First-principles data

B4 magnesium oxide by DFT (PBE) => unit cell volume (Z = 2) 48.74 Å³
tetragonal ditantalum boride (I4/mcm) by r2SCAN meta-GGA => unit cell volume (12 atoms) 162.8 Å³
orthorhombic NbY3O7 (Cmcm) by DFT (PBEsol) => unit cell volume (Z = 4) 563.0 Å³
trigonal RhNiFe4 (P3m1) by r2SCAN meta-GGA => unit cell volume 73.74 Å³, number of formula units Z 1